| Crystal | Symmetry | Theory | Result |
|---|---|---|---|
| rubidium barium tantalum oxide RbBa$_{3}$TaO$_{6}$ | R$\bar{3}$c | r2SCAN | rubidium electric field gradient (V$_{zz}$) -20.4 ×10²¹ V/m²; quadrupole asymmetry parameter for rubidium 0.00; absolute value of the nuclear quadrupole coupling constant of rubidium 65.8 MHz; max. NQR freq. (Rb) 32.9 MHz; barium electric field gradient (V$_{zz}$) -19.5 ×10²¹ V/m²; quadrupole asymmetry parameter for barium 0.08 |
| gallium tantalum nitride GaTaN$_{2}$ | P6$_{3}$/mmc | r2SCAN | cell volume per atom 10.0 Å^3/atom |